First-principles data

At the DFT-r2SCAN level, orthorhombic LaMgCo₂Ni₂ [Imm2, no. 44] shows a highest magnetic moment on any atom of 1.60 Bohr magnetons, a μ0M of 0.41 T, an abs((N_↑ − N_↓)/(N_↑ + N_↓)) at EF of 15 % and an energy by which FM order is favored over the best competing order of 10 meV per magnetic atom. According to PET-OMat-S (machine-learned potential), a (010)-oriented surface of orthorhombic Ta₂GeSi₃ [Amm2, no. 38] (9.3 Å thin film) has a surface energy per unit area of 1.8 J m⁻². At the PBEsol+DMFT at 600 K with a fixed double counting level, NiAs-type NiPo shows a smaller of the magnetic-ion shares of the valence and conduction band edge states in DMFT, taken as 0 when no gap exists or a wide band sets it of 0.0 %. According to r2SCAN+D4, triclinic (POBr₃)₂(Br₂) [P-1, no. 2] has a calculated direct gap Eg^dir of 2.74 eV.